First-principles data

We ran DFT (PBE) on hexagonal Y2OTe2 (No. 187) (remark: doubtful) and found that its mean high-frequency relative permittivity is 9.264 and its polarization-averaged long-wavelength refractive index is 3.044.